Simulation summary

| Crystal | Symmetry | Method | Result |
|---|---|---|---|
| orthorhombic FeNa2O3 | Cmc2_1 | r²SCAN+U | cell volume V (24 atoms) 329.5 Å³ |
| orthorhombic Al8Cu2PtRh | C222 | PBE | conventional cell volume 371.5 Å³; number of formula units Z 2 |
| Mg3Nb2O8 | R-3m | HSE06 | unit-cell volume (hexagonal axes, Z = 3) 465.2 Å³ |
| CsPbPS4 | Pnma | PBEsol | unit cell volume (Z = 4) 771.7 Å³; volume per atom 27.56 Å³ |
| Ag2AuNTe4 | P-421m | HSE06 | unit cell volume (Z = 2) 429.4 Å³ |
| TiMo3C4 | C2/m | PET-OMAD-S (machine-learned potential) | unit-cell volume 161.1 Å³; number of formula units Z 2 |
| ZrPd4Zn5 | P4/mmm | r2SCAN | volume of the unit cell 147.7 Å³; number of formula units Z 1 |
| spinel Fe2CdO4 | Fd-3m | PBE | unit cell volume (56 atoms) 684.4 Å³; volume per atom 12.22 Å³ |
| tetragonal AlGaSrTe4 | P4/nbm | r2SCAN | unit cell volume (14 atoms) 470.8 Å³ |
| tetragonal Cu2BaO2 | I4_1/amd | SevenNet-0 (machine-learned potential) | unit cell volume (20 atoms) 339.8 Å³ |
| MgMnO2 | C2/m | r2SCAN | cell volume V 80.29 Å³; number of atoms in the cell 8 |
| α-BeCl2 | Ibam | r2SCAN | cell volume V (Z = 4) 284.4 Å³ |